Simulation summary

Zn₃GeF₈ in Cm, free carriers (electrons) by r2SCAN+SOC → Seebeck coefficient at 300 K (doping 1e+18 per cm³) -568 μV/K, Seebeck coefficient at 300 K (doping 1e+19 per cm³) -374 μV/K, Seebeck coefficient at 300 K (doping 1e+20 per cm³) -203 μV/K, Seebeck coefficient at 300 K (doping 1e+21 per cm³) -65 μV/K
ordered SrZr₀.₂₅Ti₀.₇₅O₃ in Pmmm, free carriers (electrons) by r2SCAN+SOC → Seebeck coefficient at 300 K (doping 1e+18 per cm³) -608 μV/K, Seebeck coefficient at 300 K (doping 1e+19 per cm³) -410 μV/K, Seebeck coefficient at 300 K (doping 1e+20 per cm³) -222 μV/K, Seebeck coefficient at 300 K (doping 1e+21 per cm³) -79 μV/K
W₃Te₂Se₄ in P6̄m2, free carriers (electrons) by r2SCAN+SOC (remark: The undoped crystal's own electrons and holes change the coefficient by 10 μV/K or more up to 10¹⁸ per cm³ at 600 K and up to 10¹⁹ at 900 K, and the second set's often at heavier doping and lower temperature too. Those values hang on the gap, and on giving electrons and holes the same relaxation time. r2SCAN usually makes a gap too narrow. HSE06 gives these bands a gap of 0.77 eV) → Seebeck coefficient at 300 K (doping 1e+18 per cm³) -527 μV/K, Seebeck coefficient at 300 K (doping 1e+19 per cm³) -330 μV/K, Seebeck coefficient at 300 K (doping 1e+20 per cm³) -140 μV/K, Seebeck coefficient at 300 K (doping 1e+21 per cm³) -47 μV/K
YGaTe₃ in Ama2, free carriers (electrons) by r2SCAN+SOC (remark: The undoped crystal's own electrons and holes change the coefficient by 10 μV/K or more up to 10¹⁸ per cm³ at 600 K and up to 10¹⁹ at 900 K, and the second set's often at heavier doping and lower temperature too. Those values hang on the gap, and on giving electrons and holes the same relaxation time. r2SCAN usually makes a gap too narrow. HSE06 gives these bands a gap of 0.84 eV) → Seebeck coefficient at 300 K (doping 1e+18 per cm³) -355 μV/K, Seebeck coefficient at 300 K (doping 1e+19 per cm³) -170 μV/K, Seebeck coefficient at 300 K (doping 1e+20 per cm³) -54 μV/K, Seebeck coefficient at 300 K (doping 1e+21 per cm³) -31 μV/K
SiO₂ (silicon dioxide) in Cc, hole carriers by r2SCAN+SOC → Seebeck coefficient at 300 K (doping 1e+18 per cm³) 736 μV/K, Seebeck coefficient at 300 K (doping 1e+19 per cm³) 538 μV/K, Seebeck coefficient at 300 K (doping 1e+20 per cm³) 342 μV/K, Seebeck coefficient at 300 K (doping 1e+21 per cm³) 154 μV/K
Cu₂MgSiSe₂S₂ in Fmm2, hole carriers by HSE06+SOC → Seebeck coefficient at 300 K (doping 1e+18 per cm³) 494 μV/K, Seebeck coefficient at 300 K (doping 1e+19 per cm³) 302 μV/K, Seebeck coefficient at 300 K (doping 1e+20 per cm³) 155 μV/K, Seebeck coefficient at 300 K (doping 1e+21 per cm³) 94 μV/K
beta-Ca₃Al₂N₄, free carriers (electrons) by HSE06+SOC → Seebeck coefficient at 300 K (doping 1e+18 per cm³) -527 μV/K, Seebeck coefficient at 300 K (doping 1e+19 per cm³) -330 μV/K, Seebeck coefficient at 300 K (doping 1e+20 per cm³) -145 μV/K, Seebeck coefficient at 300 K (doping 1e+21 per cm³) -41 μV/K
SrBiO₂Cl in Cmcm, hole carriers by r2SCAN+SOC → Seebeck coefficient at 300 K (doping 1e+18 per cm³) 691 μV/K, Seebeck coefficient at 300 K (doping 1e+19 per cm³) 492 μV/K, Seebeck coefficient at 300 K (doping 1e+20 per cm³) 294 μV/K, Seebeck coefficient at 300 K (doping 1e+21 per cm³) 96 μV/K